Calculated properties

crystal; space group; theory; result
RbSrCaO6I; R3; rev-vdW-DF2; "cell volume V (hexagonal axes) 509.6 Å³; number of formula units Z 3"
Hg2SeTe; Pmmn, No. 59; SOGGA11; "unit-cell volume 201.8 Å³; number of formula units Z 2"
WC-type TaN; -; LAK; "unit cell volume 22.13 Å³; number of atoms in the cell 2; volume per atom 11.06 Å³"
rutile TiO2; P42/mnm, No. 136; PET-MAD-S 1.6 (machine-learned potential); volume of the conventional unit cell (6 atoms) 62.41 Å³